Simulation summary

| crystal | symmetry | case | theory | remark | result | measured |
|---|---|---|---|---|---|---|
| wurtzite beryllium monoxide | - | on the r2SCAN+D4 structure | r2SCAN | of the electrons alone, at long wavelengths | index of refraction 1.72; birefringence 0.0159 | refractive index 1.719 (hexagonal, 293 K), size of the birefringence 0.014 (single crystal) |
| Ti4Mo2Ga3C3 | C2/c | - | r2SCAN | - | g(EF) 0.33 per eV per atom | - |
| C16H20CoO10 | P-1 | - | r2SCAN+rVV10 | has imaginary modes; without LO-TO splitting | highest-frequency Γ mode without LO–TO splitting 3569 cm⁻¹ | - |
| L12 Pd3Sn | Pm-3m | +3.6% biaxial strain in the (001) plane, other dimensions held | AM05 | - | lowest zone-center optical phonon frequency (negative if imaginary) 83.76 cm⁻¹ | - |